At the r2SCAN with HSE06 band edges level, Mg replacing Tb in xenotime terbium orthophosphate (remark: further charges may be stable) shows a ZPL position for electron capture by a center of charge 0 of 6.52 eV, a reorganization energy for electron capture by the q = 0 defect of 1.19 eV, a mean phonon energy ħω for electron capture at q = 0 of 76 meV, a S (Huang–Rhys, lower bound) for e⁻ capture at q = 0 of 15.8, a classical barrier for nonradiative electron capture in the 0 charge state of 5.96 eV and a peak photon energy emitted if electron capture by the 0 charge state is radiative of 5.33 eV.
At the r2SCAN with HSE06 band edges level, a vacant O site in CaNb2O4 (Pbcm) (4d position, fractional coordinates 0.49, 0.64, 0.25) shows a no-phonon line energy for hole trapping by the defect in charge state -1 of 1.41 eV, a relaxation energy for hole capture in charge state -1 of 0.28 eV, a mean phonon energy Eph for capture of a hole by the -1 charge state of 54 meV, a HR factor S, lower limit (h⁺ capture, charge state -1) of 5.2, a classical barrier for nonradiative hole capture in charge state -1 of 1.16 eV and a PL peak position for radiative hole capture by the -1 charge state of 1.13 eV.
At the r2SCAN with HSE06 band edges level, a vacant O site in As2Ba3O16P4 (C2/c) (Wyckoff site 8f, x = 0.18, y = 0.16, z = 0.46) (remark: further charges may be stable) shows a ZPL position for electron capture by a center of charge +2 of 3.42 eV and a classical barrier for nonradiative electron capture in the +2 charge state of 0.09 eV.
At the r2SCAN with HSE06 band edges level, Gd replacing Sr in B6HfO18Sr7 (R-3) (at (0, 0, 0), Wyckoff 3a) shows a no-phonon line energy for hole trapping by the defect in charge state 0 of 4.96 eV, a relaxation energy for hole capture in charge state 0 of 1.28 eV, a mean phonon energy Eph for capture of a hole by the 0 charge state of 74 meV, a HR factor S, lower limit (h⁺ capture, charge state 0) of 17.4, a classical barrier for nonradiative hole capture in charge state 0 of 2.64 eV and a PL peak position for radiative hole capture by the 0 charge state of 3.68 eV.
At the r2SCAN+rVV10 with HSE06 band edges level, Br on S's site in PtS2 (R-3m) shows a no-phonon line energy for hole trapping by the defect in charge state 0 of 1.16 eV, a relaxation energy for hole capture in charge state 0 of 0.39 eV, a mean phonon energy Eph for capture of a hole by the 0 charge state of 26 meV, a HR factor S, lower limit (h⁺ capture, charge state 0) of 14.8, a classical barrier for nonradiative hole capture in charge state 0 of 0.38 eV and a PL peak position for radiative hole capture by the 0 charge state of 0.77 eV.
At the r2SCAN with HSE06 band edges level, a S-on-Sn antisite defect in olivine-type Mg2S4Sn shows a ZPL position for electron capture by a center of charge +2 of 1.69 eV and a reorganization energy for electron capture by the q = +2 defect of 1.11 eV.
At the r2SCAN+rVV10 with HSE06 band edges level, a vacant Se site in ISe4Tc3 (P21/c) (reduced coordinates (0.3, 0.6, 0.26), position 4e) shows a ZPL position for electron capture by a center of charge +1 of 1.16 eV, a reorganization energy for electron capture by the q = +1 defect of 0.08 eV, a peak photon energy emitted if electron capture by the +1 charge state is radiative of 1.07 eV and a spectral width of the emission at T = 300 K (e⁻ capture, initial q = +1) of 0.15 eV.
At the r2SCAN+rVV10 with HSE06 band edges level, S replacing N in C9H5N3 (P21/c) (reduced coordinates (0.38, 0.67, 0.72), position 4e) shows a ZPL position for electron capture by a center of charge +1 of 1.99 eV, a reorganization energy for electron capture by the q = +1 defect of 0.25 eV, a mean phonon energy ħω for electron capture at q = +1 of 119 meV, a peak photon energy emitted if electron capture by the +1 charge state is radiative of 1.74 eV and a spectral width of the emission at T = 300 K (e⁻ capture, initial q = +1) of 0.41 eV.
According to r2SCAN with HSE06 band edges, an In-on-Y antisite defect in In3S6Y (P21/m) has a no-phonon line energy for hole trapping by the defect in charge state -1 of 1.47 eV, a relaxation energy for hole capture in charge state -1 of 0.32 eV, a mean phonon energy Eph for capture of a hole by the -1 charge state of 28 meV, a HR factor S, lower limit (h⁺ capture, charge state -1) of 11.5, a classical barrier for nonradiative hole capture in charge state -1 of 1.01 eV and a PL peak position for radiative hole capture by the -1 charge state of 1.14 eV.
According to HSE06, Al replacing Si in orthorhombic zinc silicon nitride (Pna21) (remark: further charges may be stable) has a ZPL position for electron capture by a center of charge 0 of 4.36 eV, a reorganization energy for electron capture by the q = 0 defect of 0.58 eV, a mean phonon energy ħω for electron capture at q = 0 of 74 meV, a S (Huang–Rhys, lower bound) for e⁻ capture at q = 0 of 7.9, a classical barrier for nonradiative electron capture in the 0 charge state of 6.14 eV and a peak photon energy emitted if electron capture by the 0 charge state is radiative of 3.78 eV.
At the r2SCAN with HSE06 band edges level, a vacant Nd site in BrMoNdO4 (P-1) (Wyckoff site 2i, x = 0.14, y = 0.13, z = 0.73) shows a no-phonon line energy for hole trapping by the defect in charge state -3 of 1.63 eV and a classical barrier for nonradiative hole capture in charge state -3 of 0.07 eV.
According to r2SCAN+rVV10 with HSE06 band edges, O replacing P in BaCaMgPSb (Cmc21) has a no-phonon line energy for hole trapping by the defect in charge state 0 of 0.91 eV, a relaxation energy for hole capture in charge state 0 of 0.51 eV, a mean phonon energy Eph for capture of a hole by the 0 charge state of 26 meV and a classical barrier for nonradiative hole capture in charge state 0 of 0.08 eV.
According to r2SCAN+rVV10 with HSE06 band edges, a vacant Sn site in Ag2HgS4Sn (I-42m) (remark: further charges may be stable) has a no-phonon line energy for hole trapping by the defect in charge state 0 of 0.53 eV, a relaxation energy for hole capture in charge state 0 of 0.27 eV, a mean phonon energy Eph for capture of a hole by the 0 charge state of 13 meV and a classical barrier for nonradiative hole capture in charge state 0 of 0.07 eV.
According to r2SCAN+rVV10 with HSE06 band edges, a Sb interstitial in Al2Cs3Sb3 (P21/m) has a no-phonon line energy for hole trapping by the defect in charge state 0 of 0.64 eV, a relaxation energy for hole capture in charge state 0 of 0.24 eV, a mean phonon energy Eph for capture of a hole by the 0 charge state of 16 meV, a HR factor S, lower limit (h⁺ capture, charge state 0) of 14.6, a classical barrier for nonradiative hole capture in charge state 0 of 0.16 eV and a PL peak position for radiative hole capture by the 0 charge state of 0.40 eV.
According to r2SCAN with HSE06 band edges, Pt on Na's site in Na2PtSe2 (Cmc21) (site 4a at 0 0.06 0) has a ZPL position for electron capture by a center of charge +1 of 1.23 eV and a reorganization energy for electron capture by the q = +1 defect of 0.77 eV.
According to r2SCAN with HSE06 band edges, a Li-on-Nb antisite defect in Li8Nb2O9 (P-1) (Wyckoff site 2i, x = 0.14, y = 0.12, z = 0.86) (remark: further charges may be stable) has a ZPL position for electron capture by a center of charge -1 of 2.57 eV, a reorganization energy for electron capture by the q = -1 defect of 1.70 eV, a mean phonon energy ħω for electron capture at q = -1 of 60 meV, a S (Huang–Rhys, lower bound) for e⁻ capture at q = -1 of 28.4, a classical barrier for nonradiative electron capture in the -1 charge state of 0.11 eV and a peak photon energy emitted if electron capture by the -1 charge state is radiative of 0.88 eV.